DFT results

Q: What does HSE give for Cu2O(SeO4) [P41212]?
A: The mean AM spin splitting at the HSE06 level is 0.068 eV.

Task: estimate the HSE result for SrPrFe2O5F [Imm2].
Answer: mean AM spin splitting at the HSE06 level 0.028 eV